Computed values

With optPBE-vdW, we obtain for LiO8 (F222) a cell volume of 380.1 Å³ and a number of atoms in the cell of 36.

Calculations on BeBrF (P212121) with HSE06 yield a unit-cell volume of 232.3 Å³ and a number of atoms in the cell of 12.